Computed values

Crystal  Symmetry  System  Theory  Result
barium gallium tin arsenide Ba₂GaSnAs  P2₁/m  at 300 K  r²SCAN+rVV10  median speed of heat-carrying phonons along the highest-κ direction 1.4 km s⁻¹; median lifetime of phonons carrying heat along the best-conducting direction 12 ps
BiSbSe₃  Pnma  at 300 K  r²SCAN+rVV10  median speed of heat-carrying phonons along the highest-κ direction 1.3 km s⁻¹; median lifetime of phonons carrying heat along the best-conducting direction 12 ps
Sr₂Cu₃O₄Cl₂  I4/mmm  at 600 K  r2SCAN meta-GGA  median group velocity vg of the heat carriers in the most thermally resistive direction 1.5 km s⁻¹; median lifetime of phonons carrying heat along the worst-conducting direction 8.1 ps
platinum disulphide (PtS₂)  R3̄m  at 300 K  r²SCAN+rVV10  median group velocity vg of the heat carriers in the most thermally resistive direction 1.0 km s⁻¹; median lifetime of phonons carrying heat along the worst-conducting direction 84 ps